crystal & symmetry & system & method & cleavage energy E$_{cl}$ [J m⁻²] \\
\hline
Bi2Te3-type In2Te3 & R-3m & sheet, 1 layer & r2SCAN+D3(BJ) & 0.4 \\
indium(II) telluride (InTe) & R$\bar{3}$m & free-standing 2D crystal, layer count 2 & rVV10 & 0.3 \\
Sb$_2$SeTe$_2$ & C2/m & free-standing 2D crystal, layer count 2 & r2SCAN+D3(BJ) & 0.3 \\
RhGaSe3 & P21/m & sheet, 1 layer & HSE06+D3 & 0.2 \\
SnZnTe$_2$ & P6$_3$mc & free-standing 2D crystal, layer count 2 & r2SCAN+D3(BJ) & 0.3 \\
Ta2CrSe6 & C2/m & sheet, 2 layers & rVV10 & 0.4 \\
VSn$_3$SSe$_7$ & Pm & free-standing 2D crystal, thickness 1 layer & r2SCAN+D3(BJ) & 0.3 \\
ordered MoS$_{0.5}$Te$_{1.5}$ & C2/m & free-standing 2D crystal, layer count 2 & r2SCAN+rVV10 & 0.4 \\
Nb$_2$CSTe & P3m1 & free-standing 2D crystal, thickness 1 layer & r2SCAN+D3(BJ) & 0.6 \\